Calculated properties

DFT-r2SCAN gives Ag9In4:Cu,Bi (14 Cu_Ag per 36 Ag sites, 2 Bi_In per 16 In sites) a volume change on forming from the elements of -7.54 %, a heat of formation of 0.00420 eV/atom and an energy above competing phases of 0.049 eV/atom. DFT-r2SCAN predicts that Zn3Ga13 (Cm) has an energy above hull of 103 meV/atom, a cohesive energy of 2.48 eV/atom, a states at Fermi level of 0.38 per eV per atom, an unenhanced Sommerfeld coefficient of 14.2 mJ/(mol K²) and a density of 6.51 g/cm³. DFT-r2SCAN predicts that Ti3C2 (Fddd, No. 70) has an energy above hull of 0.0 meV/atom, a cohesive energy of 6.76 eV/atom, a states at Fermi level of 0.33 per eV per atom, an unenhanced Sommerfeld coefficient of 3.90 mJ/(mol K²) and a density of 4.59 g/cm³. DFT-r2SCAN predicts that Sr2SbI (R-3m, No. 166) has a lowest optical phonon at the zone centre (negative if imaginary) of 50.50 cm⁻¹, a mean linear thermal expansion coefficient at 300 K of 22.13 10⁻⁶/K, a thermal expansion coefficient across the c axis at 300 K of 18.14 10⁻⁶/K, a thermal expansion coefficient along the c axis at 300 K of 30.12 10⁻⁶/K, a mean Grüneisen parameter at 300 K of 1.556 and a heat capacity at constant pressure at 300 K of 101.08 J/(mol K). r2SCAN+rVV10 predicts that Ba3Pd4Bi2As2 (P-3m1, No. 164) has an energy above hull of 95 meV/atom, a cohesive energy of 4.05 eV/atom, a states at Fermi level of 0.46 per eV per atom, an unenhanced Sommerfeld coefficient of 11.9 mJ/(mol K²), a density of 7.80 g/cm³ and a formation energy with spin-orbit coupling of -0.796 eV/atom. PBEsol+DMFT predicts that Sc2TiRh3 (Cmmm, No. 65) has an electronic heat capacity coefficient γ of 12.180 mJ/(mol K²). r2SCAN+rVV10 gives K3Ce3PuS8 (R-3m, No. 166) a cohesive energy of 5.01 eV/atom, a states at Fermi level of 1.00 per eV per atom, an unenhanced Sommerfeld coefficient of 35.6 mJ/(mol K²), a density of 3.96 g/cm³ and a formation energy with spin-orbit coupling of -2.075 eV/atom. PBEsol+DMFT predicts that a (101) surface slab of Zr3Fe2Au (film thickness ~9 Å, plane indexed on the ordered lattice) has an electronic heat capacity coefficient γ of 18.756 mJ/(mol K²). r2SCAN+U gives Ba2NiO4 (I4/mmm, No. 139) an isochoric heat capacity (50 K) of 30.1 J/(mol K), an isochoric heat capacity (100 K) of 77.7 J/(mol K), an isochoric heat capacity (200 K) of 133.0 J/(mol K), an isochoric heat capacity (298 K) of 153.3 J/(mol K), an isochoric heat capacity (600 K) of 168.7 J/(mol K) and an isochoric heat capacity (1000 K) of 172.2 J/(mol K). DFT-r2SCAN gives Sc3FePd2 (P4/mmm, No. 123) an energy above hull of 68 meV/atom, a cohesive energy of 4.75 eV/atom, a states at Fermi level of 0.75 per eV per atom, an unenhanced Sommerfeld coefficient of 10.68 mJ/(mol K²) and a density of 6.44 g/cm³. PBEsol+DMFT predicts that V2MoSi2 (P4/mbm) has an electronic heat capacity coefficient γ of 12.020 mJ/(mol K²). r2SCAN+rVV10 predicts that amorphous silicon calcium oxynitride (Si0.87Ca0.13O0.478N0.928) (remark: a learned potential made the glass) has a vibrational entropy at 300 K of 1.46 k_B per atom and a zero-point energy of 105 meV/atom. DFT-r2SCAN gives MgNiRh2B (P4/mmm, No. 123) an energy above hull of 77 meV/atom, a cohesive energy of 5.09 eV/atom, a states at Fermi level of 0.41 per eV per atom, an unenhanced Sommerfeld coefficient of 4.90 mJ/(mol K²) and a density of 7.82 g/cm³. DFT-PBEsol predicts that SrIn2P2 (R-3m, No. 166) has an entropy at 298.15 K of 174.45 J/(mol K). DFT-r2SCAN predicts that Sc6Pd7Al16 (Fm-3m, No. 225) has a vibrational entropy (50 K) of 52 J/(mol K), a vibrational entropy (100 K) of 218 J/(mol K), a vibrational entropy (200 K) of 551 J/(mol K), a vibrational entropy (298 K) of 800 J/(mol K), a vibrational entropy (600 K) of 1279 J/(mol K) and a vibrational entropy (1000 K) of 1641 J/(mol K). DFT-r2SCAN predicts that Hf3CoCu2Al3 (P-62m) has an energy above hull of 0.0 meV/atom, a cohesive energy of 5.19 eV/atom, a states at Fermi level of 0.58 per eV per atom, an unenhanced Sommerfeld coefficient of 12.24 mJ/(mol K²), a density of 9.38 g/cm³ and a formation energy with spin-orbit coupling of -0.484 eV/atom. DFT-r2SCAN gives double perovskite Sr2YRuO6 an isochoric heat capacity (50 K) of 38 J/(mol K), an isochoric heat capacity (100 K) of 96 J/(mol K), an isochoric heat capacity (200 K) of 168 J/(mol K), an isochoric heat capacity (298 K) of 203 J/(mol K), an isochoric heat capacity (600 K) of 235 J/(mol K) and an isochoric heat capacity (1000 K) of 244 J/(mol K). DFT-r2SCAN predicts that BaFeOsP2 (I-4m2, No. 119) has an energy above hull of 22 meV/atom, a cohesive energy of 5.11 eV/atom, a states at Fermi level of 0.36 per eV per atom, an unenhanced Sommerfeld coefficient of 4.25 mJ/(mol K²), a density of 7.65 g/cm³ and a formation energy with spin-orbit coupling of -0.779 eV/atom. DFT-r2SCAN gives HgCd2S3 (I-4m2, No. 119) a lowest optical phonon at the zone centre (negative if imaginary) of 29.50 cm⁻¹, a mean linear thermal expansion coefficient at 300 K of 3.410 10⁻⁶/K, a mean Grüneisen parameter at 300 K of 0.409, a heat capacity at constant pressure at 300 K of 139.86 J/(mol K) and an entropy at 298.15 K of 234.48 J/(mol K). r2SCAN+rVV10 predicts that CaInP (P4/nmm, No. 129) has an energy above hull of 46 meV/atom, a cohesive energy of 3.68 eV/atom, a states at Fermi level of 0.25 per eV per atom, an unenhanced Sommerfeld coefficient of 1.74 mJ/(mol K²) and a density of 4.05 g/cm³. DFT-r2SCAN gives Ba2MgTaO6 (Fm-3m, No. 225) an energy above hull of 77 meV/atom, a cohesive energy of 6.10 eV/atom, a states at Fermi level of 0.48 per eV per atom, an unenhanced Sommerfeld coefficient of 11.3 mJ/(mol K²), a density of 6.94 g/cm³ and a formation energy with spin-orbit coupling of -3.016 eV/atom. DFT-r2SCAN gives La2Pd5Ga3 (Ibam, No. 72) an energy above hull of 21 meV/atom, a cohesive energy of 4.53 eV/atom, a states at Fermi level of 0.54 per eV per atom, an unenhanced Sommerfeld coefficient of 12.6 mJ/(mol K²) and a density of 8.74 g/cm³. DFT-r2SCAN gives V2FeAl (I4/mmm, No. 139) an energy above hull of 59 meV/atom, a cohesive energy of 4.61 eV/atom, a states at Fermi level of 0.61 per eV per atom, an unenhanced Sommerfeld coefficient of 5.72 mJ/(mol K²) and a density of 5.81 g/cm³. PBEsol+DMFT predicts that the (100) ZrWCoSi2 surface (I-4m2, No. 119) (3.7 Å thick) has an electronic heat capacity coefficient γ of 12.680 mJ/(mol K²). DFT-r2SCAN gives Y4Pd3Si (Pmm2, No. 25) an energy above hull of 21 meV/atom, a cohesive energy of 5.08 eV/atom, a states at Fermi level of 0.66 per eV per atom, an unenhanced Sommerfeld coefficient of 12.48 mJ/(mol K²) and a density of 6.48 g/cm³. r2SCAN, harmonic, at constant volume predicts that Cu3BSe4 (I-42m, No. 121) has a harmonic heat capacity at 298 K by r2SCAN of 180.0 J/(mol K). DFT-r2SCAN gives HgGa4P4Se (R3m) a vibrational entropy (50 K) of 45 J/(mol K), a vibrational entropy (100 K) of 110 J/(mol K), a vibrational entropy (200 K) of 224 J/(mol K), a vibrational entropy (298 K) of 308 J/(mol K), a vibrational entropy (600 K) of 472 J/(mol K) and a vibrational entropy (1000 K) of 597 J/(mol K). DFT-r2SCAN gives MgCu5 (R32, No. 155) an energy above hull of 63 meV/atom, a cohesive energy of 3.53 eV/atom, a states at Fermi level of 0.29 per eV per atom, an unenhanced Sommerfeld coefficient of 4.14 mJ/(mol K²) and a density of 7.64 g/cm³. DFT-r2SCAN gives TaNi14Ga (P4/mmm, No. 123) an energy above hull of 57 meV/atom, a cohesive energy of 4.86 eV/atom, a states at Fermi level of 1.02 per eV per atom, an unenhanced Sommerfeld coefficient of 38.4 mJ/(mol K²), a density of 10.07 g/cm³ and a formation energy with spin-orbit coupling of -0.116 eV/atom. DFT-r2SCAN predicts that Mg2Pd9Sn (P4/mmm, No. 123) has an energy above hull of 15 meV/atom, a cohesive energy of 4.10 eV/atom, a states at Fermi level of 0.88 per eV per atom, an unenhanced Sommerfeld coefficient of 24.8 mJ/(mol K²), a density of 10.06 g/cm³ and a formation energy with spin-orbit coupling of -0.462 eV/atom. PBEsol+DMFT gives VZnGa2 (P4/mmm, No. 123) an electronic heat capacity coefficient γ of 19.604 mJ/(mol K²). PBEsol+DMFT gives the (001) Ir6NiGa5 surface (Immm, No. 71) (6.4 Å thick) an electronic heat capacity coefficient γ of 19.96 mJ/(mol K²).